DFT results

strontium chromium molybdenum oxide Sr₂CrMoO₆ (C2/m) by r²SCAN+U → unit cell volume 241.0 Å³, number of formula units Z 2
Nb₂Mo₂S₃Se₅ (P3m1) by GFN1-xTB (tight binding) → unit cell volume 215.2 Å³, number of formula units Z 1